rhombohedral ordered Sc₀.₅Al₀.₅N (R3̄m) was studied in PBEsol on HSE06 bands + spin-orbit coupling (remark: doubtful), where its electron mobility at 300 K (mean over directions) equals 530.5 cm²/(V s), its electron mobility at 300 K (in the basal plane) equals 518.3 cm²/(V s), its electron mobility at 300 K (along c) equals 554.8 cm²/(V s), its electron mobility at 300 K (in the strained plane, on average) equals 518.3 cm²/(V s), its electron mobility at 300 K (normal to the strained plane) equals 554.8 cm²/(V s) and its hole mobility at 300 K (mean over directions) equals 329.7 cm²/(V s).
Within r²SCAN, on the structure from HSEsol, of the electrons alone, at long wavelengths, monoclinic Sn₅S₂I₆ (C2/m) is found to have a refractive index in r2SCAN of 2.887 and a birefringence in r2SCAN of 0.325.
wurtzite ZnO (P6₃mc) (under uniaxial strain of +1.5% in the [0001] direction) was studied in DFT-PBEsol, where its lowest optical phonon at the zone centre (negative if imaginary) equals 87.46 cm⁻¹.
Within DFT-r2SCAN, the tetragonal AcNiGe₂(112) surface (I4₁/amd) (non-spin-polarized) is found to have a work function of 3.58 eV.